First-principles data

## Mg3In2GaAs3Se3 in P3m1
DFT-HSE06 results
unit cell volume: 319.7 Å³
number of formula units Z: 1
volume per atom: 26.64 Å³

## CdI2-type nickel ditelluride
DFT (LDA) results
unit-cell volume: 64.22 Å³
number of atoms in the cell: 3
volume per atom: 21.41 Å³

## CaPd2Sn in P4/mmm
DFT-r2SCAN results
cell volume (Z = 1): 76.34 Å³

## AsPdRu in F-43m
DFT-r2SCAN results
unit cell volume: 189.7 Å³
number of formula units Z: 4
volume per atom: 15.81 Å³